Calculated properties

* two-layer pseudowollastonite (CaSiO3) (C2/c): Boltzmann equation in the hybrid HSE06 mean relative phonon linewidth at 300 K (HSE06) 11.0 %